compound, space group, functional, remark, net moment per formula unit [μB]
H3Cu2O3I, "R-3m, rhombohedral", HSE03, doubtful; another spin order may be lower, 1.00